Calculated properties

When TbTaRu2 (Fm-3m) (temperature: 300, doping: 20) is calculated with scattering in proportion to the density of states in r2SCAN with spin-orbit coupling, the Seebeck coefficient at room temperature and an electron concentration of 10²⁰ cm⁻³ with a scattering rate proportional to the density of states is -5 μV K⁻¹ and the thermoelectric power for 10²⁰ holes/cm³ at room temperature in the DOS scattering model is -2 μV K⁻¹.